Computed values

1. rhombohedral GaAlS3 (R-3m): HSE06+D3 cell volume (hexagonal axes) 576.0 Å³, number of formula units Z 6
2. Zr8SiCN6 (C2/m): PET-MAD-S 1.6 (machine-learned potential) cell volume 418.8 Å³, number of atoms in the cell 32
3. orthorhombic ZnPt2AuO6 (Cmmm): r²SCAN cell volume 232.6 Å³, number of formula units Z 2, volume per atom 11.63 Å³
4. tetragonal CsNaMg2P2 (P4mm): r²SCAN cell volume (6 atoms) 163.2 Å³, volume per atom 27.20 Å³
5. tetragonal BaPdSiGe2 (I4mm): LDA cell volume (Z = 2) 200.3 Å³
6. tetragonal Ti4IrCu (P4/mmm): MS0 cell volume 91.93 Å³, number of atoms in the cell 6
7. monoclinic LiZrAsO5 (C2/c): r²SCAN cell volume 429.0 Å³, number of atoms in the cell 32
8. trigonal ErScWO6 (P312): r²SCAN cell volume 107.5 Å³, number of formula units Z 1
9. Fe3Co2Ni7 (C2): r²SCAN cell volume (Z = 2) 260.7 Å³
10. tetragonal Ba2TiNbO6 (P4/mmm): SevenNet-l3i5 (machine-learned potential) cell volume 137.7 Å³, number of atoms in the cell 10
11. monoclinic NbB3O6 (Pm): r²SCAN cell volume (20 atoms) 253.8 Å³, volume per atom 12.69 Å³
12. trigonal TlAlMo2O8 (P-3m1): r²SCAN cell volume (Z = 1) 197.5 Å³
13. TiPtSi (F-43m): LDA cell volume 195.3 Å³, number of formula units Z 4
14. Ti2CS (P63/mmc): HSE06 cell volume (Z = 2) 97.60 Å³, volume per atom 12.20 Å³
15. Ni3In2Se2 shandite: r²SCAN cell volume (hexagonal axes) 360.0 Å³, number of formula units Z 3
16. orthorhombic Mg6La4CuAg (Fmm2): SevenNet-l3i5 (machine-learned potential) (remark: doubtful: it relaxed to a cell whose proportions differ from the given one's by over 8%) cell volume 1309 Å³, number of formula units Z 4, volume per atom 27.28 Å³